Calculated properties

crystal & space group & method & theoretical onset above band gap [eV] & onset of direct absorption at 10 per μm [eV] & direct absorption at 589 nm [per μm] & efficiency of an ideal solar cell 0.5 μm thick by direct absorption [%] \\
\hline
PaKCs$_{2}$Se$_{4}$ & P2/m, No. 10 & r2SCAN+rVV10 shifted to the HSE06 gap & 0.34 & 3.04 & 0.00 & 9.8 \\